Computed values

Calculations on hexagonal niobium manganese silicide (Nb2MnSi3) in P6_3/mmc with r2SCAN yield a reflectance dip wavelength of 570 nm and a dip reflectance of 50 %. With r2SCAN, we obtain for monoclinic La-Rh-Au compound LaRhAu2 in C2/c a shortest Au–Au distance of 2.69 Å, a distance between the nearest rhodium and gold atoms of 2.69 Å and a distance between the nearest lanthanum and rhodium atoms of 2.93 Å. With r2SCAN, we obtain for rhombohedral Ir-Ag compound IrAg in R-3m a ΔH_f of 0.35 eV/atom. Calculations on orthorhombic Mg-V-Rh compound Mg2VRh3 in Cmmm with r2SCAN yield a volume per atom of 14.3 Å3/atom. Calculations on the Au (111)/1L antimonene contact with r²SCAN+rVV10 yield a W_ad (unrelaxed) of 1.015 J/m², a vertical separation d_z at the interface of 2.552 Å, a work function Φ of the contact of 5.189 eV and a vacuum level (VL) shift due to the added sheet of -0.894 eV. With PBEsol with spin–orbit coupling, we obtain for La2Au6Si3 in P-62m a phonon energy at which the cumulative resistivity at 77 K reaches 50% of its total of 7.5 meV. With mBJ, we obtain for 2H-silicon (+2.25% [11-20]/[0001] shear strain) a hole effective mass (harmonic mean over directions) of 0.320 m_0. As measured, unstrained Si (Fd-3m) has a hole mass of 0.49 m_e (300 K). Calculations on trigonal lithium thallium hafnium fluoride (LiTlHfF6) in P-31c with r2SCAN yield an energy above the hull (EAH) of 37 meV atom⁻¹, a cohesion energy of 5.11 eV/atom, a theoretical density of 5.48 g/cm3 and a formation energy E_f calculated with spin–orbit coupling (SOC) of -3.382 eV/atom. Calculations on cubic Mg-Zr-Pd compound MgZrPd2 in Fm-3m with HSE06 yield a second-order elastic constant C44 of 48.36 GPa, a Poisson's ratio ν_H in the Hill approximation of 0.363, a longitudinal wave velocity of the polycrystalline aggregate of 4.792 km/s, a shear sound speed (polycrystalline) of 2.223 km/s and a θ_D from the mean sound velocity of 288.2 K. With r2SCAN, we obtain for RhIrGe2 in Pmn21 an average interband contribution to Im(ε) in the 800–2500 nm range of 11. With r²SCAN+rVV10, we obtain for yellow TlI (111) on cubic Si (111) a minimum interfacial distance of 2.58 Å. With r²SCAN shifted to the HSE06 gap, we obtain for trigonal Cs4BaP6O18 in P31c a long-wavelength refractive index of 1.56, an optical permittivity ε_opt of 2.43, an optical constant n at 589 nm of 1.57, a long-wavelength Δn of 0.020, a Δn(589 nm) of 0.021 and an Abbe no. of 76. Calculations on MgAu5In2 in I4/mmm with r2SCAN yield a CIE 1976 lightness of 92, a CIELAB a* of -2, a b* value of 3 and a CIE 1976 a,b chroma of 4. With r²SCAN+rVV10, we obtain for hexagonal bismuth nickel telluride (BiNi2Te2) in P6_3/mmc a C_abs/V of a small sphere in water (400–700 nm) of 15 μm²/μm³ and a C_abs/V of a small sphere in water (700–1350 nm) of 5.2 μm²/μm³. Calculations on C6H16Br6N4O4Re in P-1 with r²SCAN+rVV10 yield an energy above the hull (EAH) of 142 meV atom⁻¹, a cohesion energy of 4.06 eV/atom, a theoretical density of 3.11 g/cm3 and a formation energy E_f calculated with spin–orbit coupling (SOC) of -0.516 eV/atom. With GAM, we obtain for rhombohedral Sn4GeTe5 in R-3m (remark: doubtful) an electron effective mass of 0.14 m_0. Calculations on the oxygen 1s core state in stronadelphite (strontium fluorapatite) (reference: IrO2, in space group 136) with r2SCAN yield an E_B measured from E_VBM of 528.93 eV, a XPS chemical shift of -1.07 eV, an initial-state component of the XPS chemical shift of -3.87 eV and a final-state contribution to the core-level shift of 2.80 eV. With r2SCAN, we obtain for tetragonal Mo-Co-Zn compound MoCo2Zn in P4/mmm a d ln μ/d ln V of the magnetic moment μ of 1.63 and a hydrostatic bulk modulus of 166 GPa. With r²SCAN+rVV10, we obtain for non-crystalline Ta–Si–O (24 at.% Ta, 5.3 at.% Si and 70.7 at.% O) (remark: a learned potential made the glass) a mass per unit volume of 6.48 g/cm3. Calculations on LaAg(SO4)2 in P-3m1 with r2SCAN yield a volume per atom of 15.0 Å3/atom. With LDA, we obtain for the orthorhombic Ca-Y-Ir-Ga compound CaYIr2Ga(100) surface in Imm2 (10.1-Å-thick slab) a near-Fermi-level density of states (DOS, window half-width ≈ 0.2 eV) of 0.475 states/eV per atom. With r2SCAN, we obtain for the (110) surface of MnFeCo2 in P4/mmm a specific surface energy of 2.58 J/m². Calculations on tetragonal copper tantalum niobium telluride (Cu6TaNbTe8) in P-4m2 with r²SCAN+rVV10 (remark: without LO-TO splitting) yield a top zone-centre optical mode of 266 1/cm. With r²SCAN+U, we obtain for monoclinic ZnFeSi2O6 in C2/c (at T = 300 K) a κ_L ∥ a (within one 100 nm grain) of 3.0 W/m-K, an intragrain lattice thermal conductivity along b for a grain size of 100 nm of 2.7 W/m-K and a lattice thermal conductivity κ_L of an individual 100 nm crystallite along the c axis of 5.6 W/m-K.